DFT results

- Na2CaCeSe4 [P2/m]: r2SCAN+rVV10 modulus of rigidity 23.5 GPa, modulus of elasticity 58.7 GPa, lateral contraction ratio ν 0.25, D_calc 4.34 g/cm³, B 38.1 GPa, universal anisotropy index A^U 0.42
- tetragonal Mo6TaTi [P4/mmm]: r²SCAN modulus of rigidity 93.8 GPa, modulus of elasticity 249 GPa, lateral contraction ratio ν 0.33, D_calc 10.5 g/cm³, B 244 GPa, universal anisotropy index A^U 0.44